Calculated properties

Compound & Symmetry & Method & Unit cell volume [Å³] & Number of atoms in the cell \\
\hline
InAlSe$_{2}$S & Pnma & r2SCAN+rVV10 & 522.0 & 20 \\